Computed values

Hf3SiO [Cmcm], (010) surface; r²SCAN+rVV10; E_surf: 1.9 J/m^2
Nb2CrMn [Fm-3m], +1% uniaxial strain along [001]; r²SCAN; lowest zone-centre optic mode frequency (negative when imaginary): 227.6 cm-1
BaIrSn3 [I4mm, #107]; r²SCAN; Ba-5d N(EF) per eV per Ba atom: 0.24; Ir-5d N(EF) per eV per Ir atom: 0.41; Sn-5s N(EF) per eV per Sn atom: 0.053; Sn-5p N(EF) per eV per Sn atom: 0.27
Pu2H2Br3Cl [P3m1, #156]; r²SCAN+rVV10; centre of gravity of the occupied Br 4p states with respect to the top of the valence band: -3.48 eV; number of 3p electrons per chlorine atom in filled states: 5.3; centre of gravity of the occupied Cl 3p states with respect to the top of the valence band: -4.31 eV
SrLa2Zn6 [P6/mmm, #191]; r²SCAN; computed E_gap: 0.0 eV
Ba8Pt3S [R-3m, #166]; r²SCAN+rVV10; volume: 45 Å³ per atom
Heusler Pd2MnAl; r²SCAN; principal plasma energy ratio ħω_p,mid/ħω_p,max: 1; solar absorptance αs (flat surface): 32 %; luminous transmittance in daylight (10 nm film): 46 %; plasmonic quality factor −ε1/ε2 at 633 nm: 0.77; reflectivity at 633 nm: 58 %; 633 nm reflectivity contrast between light polarizations: 0 points
SnAs2O4 [P21/c, #14]; r²SCAN; As–O nearest-neighbor distance: 1.76 Å; Sn–O nearest-neighbor distance: 2.14 Å
Sc3Au4In [P4/mmm, #123]; r²SCAN; ε″ (interband, 0.5 eV): 94; ε″ (interband, 0.75 eV): 46; ε″ (interband, 1 eV): 23; ε″ (interband, 1.25 eV): 16; ε″ (interband, 1.5 eV): 13; ε″ (interband, 2 eV): 10
LuScMn2Ru2Si2Ge2 [C222, #21], SL with (m, n) = (1, 1); r²SCAN; average distance between Ge and its 5 nearest neighbours: 2.437 Å
MgSc2GeO6 [P-3m1, #164], +0.8% (0001) biaxial strain; rigid-ion Morse (force field) (remark: without LO-TO splitting); maximum zone-center phonon frequency (no LO-TO splitting): 920 cm-1
C28H20Cl2F10P2Pt [P-1]; r²SCAN+rVV10; mean Bader basin volume V_Bader of Pt: 24.3 Å^3; mean Bader basin volume V_Bader of C: 10.4 Å^3; mean Bader basin volume V_Bader of P: 9.7 Å^3; mean Bader basin volume V_Bader of H: 6.5 Å^3; mean Bader basin volume V_Bader of Cl: 30.6 Å^3; mean Bader basin volume V_Bader of F: 14.5 Å^3
SiC(100) (F-43m) on Ca3PN(100) (Pm-3m); r²SCAN+rVV10; separation work: 2.83 J/m^2; minimum atom–atom distance between film and substrate: 1.64 Å; interface dipole potential step ΔV: 3.18 eV
BiInO3 [Pna21], Cl on O's site, site 4a at 0.17 0.16 0.23, in the growth that favours it most; r²SCAN with HSE06 band edges; formation energy with the Fermi level at midgap: 2.17 eV
YRh3Sn2 [P6/mmm]; r²SCAN; ε′(633 nm): -7.0; Im(ε) at 633 nm: 11
monoclinic ZrO2 [P21/c, #14], substitutional Ni impurity at the Zr site (NiZr); r²SCAN with HSE06 band edges; (−4/−2) charge transition level above the VBM: 5.14 eV; (−4/−2) charge transition level below the CBM: 0.06 eV
LaIrIn2(001) [Cmcm, #63], 16.3 Å thick film; rev-vdW-DF2 (remark: doubtful: it includes the strain energy of another functional's geometry); E_surf: 1.2 J/m^2
SbOF3 [P-1, #2], vacancy on the F sublattice (VF), chemical potentials from equilibrium with the compound's decomposition products, position 2i, (x, y, z) = (0.4, 0.13, 0.27); r²SCAN+rVV10 with HSE06 band edges; defect formation energy of the +1 charge state for EF at the valence band edge: -1.51 eV; defect formation energy of the 0 charge state for EF at the valence band edge: 1.47 eV; defect formation energy of the -1 charge state for EF at the valence band edge: 4.68 eV
PbNb5Se8 [C2/m]; r²SCAN; second-order elastic constant C44: 23.7 GPa; second-order elastic constant C55: 45.0 GPa; second-order elastic constant C66: 28.9 GPa; second-order elastic constant C15: 2.5 GPa; second-order elastic constant C25: 3.9 GPa; second-order elastic constant C35: 12.4 GPa
BaSnSb2 [I4/mcm, #140]; r²SCAN+rVV10; energy width ΔE of the hyperbolic window: 0.00 eV; ⟨ε2^inter⟩ (800–2500 nm): 4.2
Y4Co3Ni [Cc, #9]; r²SCAN; density: 5.93 g cm⁻³; formation energy ΔEcp relative to the most competing phases: 38 meV per atom; crystal binding energy relative to isolated atoms: 4.56 eV atom⁻¹; density of states at the Fermi level: 0.46 per eV per atom
Ti3Al0.5Si0.5C2 [P63/mmc, #194], random solid solution; r²SCAN; volume: 12 Å³ per atom
La2ScPt3Si4 [P-4m2]; r²SCAN; La-5d N(EF) per eV per La atom: 0.44; La-4f N(EF) per eV per La atom: 0.084; Sc-3d N(EF) per eV per Sc atom: 0.71; Pt-5d N(EF) per eV per Pt atom: 0.21; Si-3p N(EF) per eV per Si atom: 0.28
Rb2Ag2ThS4 [C2/m, #12]; PET-OMat-S (machine-learned potential) (remark: without LO-TO splitting); maximum zone-center phonon frequency (no LO-TO splitting): 274 cm-1